Compound & Symmetry & Case & Theory & Remark & Result \\
\hline
trigonal strontium aluminum osmium oxide (SrAlOsO$_{6}$) & P312, trigonal & - & r2SCAN meta-GGA & - & 3p-projected electron count per Al site in the occupied bands 0.6; centroid of the occupied Al 3p PDOS (E$_{VBM}$ = 0) -5.28 eV; 5d-projected electron count per Os site in the occupied bands 4.8; centroid of the occupied Os 5d PDOS (E$_{VBM}$ = 0) -6.31 eV; 2p-projected electron count per O site in the occupied bands 4.9; centroid of the occupied O 2p PDOS (E$_{VBM}$ = 0) -3.73 eV \\
GaAl3As4 & P-43m & electrons & r2SCAN + SOC & - & highest power factor normalised by the relaxation time at 300 K with a Seebeck coefficient of magnitude no less than 100 microvolts per K 1.7 ×10¹⁰ W/(m K² s); highest power factor normalised by the relaxation time at 600 K with a Seebeck coefficient of magnitude no less than 100 microvolts per K 26 ×10¹⁰ W/(m K² s) \\
KC3O5N4H & P-1 & - & r2SCAN meta-GGA & - & ratio of bulk to shear moduli (K/G) 2.09; longitudinal sound velocity 3.76 km/s; shear sound velocity 2.03 km/s; Debye velocity 2.27 km/s; Debye characteristic temperature 292 K; glass limit of κ$_{lat}$ 0.81 W/m-K \\
lautite (CuAsS) & Pnma, orthorhombic & (110) surface, 3.6 Å thin film & r2SCAN meta-GGA & doubtful: it includes the strain energy of another functional's geometry & surface energy per unit area 0.55 J/m2 \\
orthorhombic intermetallic Mg$_{14}$NiSn & Amm2, orthorhombic & - & r2SCAN meta-GGA & - & lightness (L*) 93; color coordinate a* 0.00; b* (CIELAB color) -1; CIELAB chroma C* 1 \\
hexagonal intermetallic YCo$_{3}$Al$_{2}$ & P6/mmm, hexagonal & - & r2SCAN meta-GGA & - & Y 4d PDOS at E$_{F}$ (states/eV/Y atom) 0.37; Co 3d PDOS at E$_{F}$ (states/eV/Co atom) 0.95; Al 3p PDOS at E$_{F}$ (states/eV/Al atom) 0.26 \\
TeO2F2 & P4/mmm & - & r2SCAN+rVV10 & - & formation energy per atom -1.45 eV per atom \\
tetragonal intermetallic CuIn$_{5}$ & P4/mmm, tetragonal & - & optB88-vdW & doubtful: it includes the strain energy of another functional's geometry & formation energy per atom 0.06 eV per atom \\
tetragonal hafnium tantalum carbide (HfTaC$_{2}$) & I4$_{1}$/amd, tetragonal & - & r2SCAN, for the best-conducting or the mean polarisation & above a zero of ε1 at 1.96 eV that is too damped to count & lowest plasmon energy for the electric field along the most conductive direction or averaged over directions 22.49 eV \\
fergusonite YTaO$_{4}$ & C2/c, monoclinic & point defect V$_{Y}$ (q = 0), in the yttrium-rich limit & r2SCAN meta-GGA & - & formation energy 15.24 eV \\
tetragonal Co1 Cu2 O2 S2 Sr2 & I4/mmm, tetragonal & point defect V$_{Sr}$ (q = 0), in the strontium-rich limit & r2SCAN meta-GGA & - & formation energy before relaxation 5.94 eV \\
tetragonal intermetallic NaLi$_{2}$Co$_{4}$Ga$_{5}$ & P4/nmm, tetragonal & - & r2SCAN+rVV10 & - & magnetic moment 0.00 μB per atom \\